Calculated properties

r²SCAN predicts that Sc₃MnMg₂S₈ [C2/m] has an elastic constant (C11) of 112 GPa, an elastic constant (C12) of 54.4 GPa, an elastic constant (C13) of 49.2 GPa, an elastic constant (C22) of 121 GPa, an elastic constant (C23) of 47.7 GPa and an elastic constant (C33) of 128 GPa.

r²SCAN gives Sr3Pt8Au [R3m] an elastic constant (C11) of 222 GPa, an elastic constant (C12) of 105 GPa, an elastic constant (C13) of 93.9 GPa, an elastic constant (C33) of 240 GPa, an elastic constant (C44) of 47.8 GPa and an elastic constant (C14) of -5.5 GPa.

r²SCAN predicts that AlGa₈Y₂ [P4/mmm] has an elastic constant (C11) of 110 GPa, an elastic constant (C12) of 36.9 GPa, an elastic constant (C13) of 57.7 GPa, an elastic constant (C33) of 106 GPa, an elastic constant (C44) of 35.9 GPa and an elastic constant (C66) of 19.7 GPa.

r²SCAN predicts that KSb₂PO₁₂S₂ [P1̄] has an elastic constant (C11) of 93.1 GPa, an elastic constant (C12) of 17.3 GPa, an elastic constant (C13) of 24.0 GPa, an elastic constant (C22) of 41.5 GPa, an elastic constant (C23) of 16.2 GPa and an elastic constant (C33) of 47.2 GPa.

r²SCAN+U predicts that VTiCaO₅ [C2/c] (remark: elastically unstable) has an elastic constant (C46) of 61.8 GPa.

r²SCAN predicts that SrBaSiO₄ [P2₁/m] has an elastic constant (C46) of -5.4 GPa.

r²SCAN predicts that Li₂SnO₆H₆ [P2₁/c] has an elastic constant (C11) of 99.3 GPa, an elastic constant (C12) of 20.6 GPa, an elastic constant (C13) of 33.3 GPa, an elastic constant (C22) of 68.3 GPa, an elastic constant (C23) of 34.7 GPa and an elastic constant (C33) of 80.4 GPa.

r²SCAN+rVV10 gives TiTeSe₄ [Imma] an elastic constant (C11) of 89.1 GPa, an elastic constant (C12) of 16.8 GPa, an elastic constant (C13) of 20.7 GPa, an elastic constant (C22) of 56.0 GPa, an elastic constant (C23) of 27.9 GPa and an elastic constant (C33) of 65.5 GPa.

r²SCAN gives WTa₄ [I4/m] an elastic constant (C11) of 320 GPa, an elastic constant (C12) of 165 GPa, an elastic constant (C13) of 169 GPa, an elastic constant (C33) of 326 GPa, an elastic constant (C44) of 74.4 GPa and an elastic constant (C66) of 77.2 GPa.

r²SCAN gives Ga₂AgSc₈ [C2/m] an elastic constant (C11) of 86.7 GPa, an elastic constant (C12) of 51.0 GPa, an elastic constant (C13) of 46.3 GPa, an elastic constant (C22) of 114 GPa, an elastic constant (C23) of 59.4 GPa and an elastic constant (C33) of 88.8 GPa.

r²SCAN gives ZrGe [Cmcm] an elastic constant (C44) of 45.3 GPa, an elastic constant (C55) of 138 GPa and an elastic constant (C66) of 61.9 GPa.

r²SCAN+rVV10 predicts that stannite Cu2ZnSiTe4 [I-42m] has an elastic constant (C11) of 83.5 GPa, an elastic constant (C12) of 47.3 GPa, an elastic constant (C13) of 48.4 GPa, an elastic constant (C33) of 83.3 GPa, an elastic constant (C44) of 38.3 GPa and an elastic constant (C66) of 37.2 GPa.